With r²SCAN+D3(BJ), we obtain for CsAlTe2 (C2/c) a static dielectric constant of 8.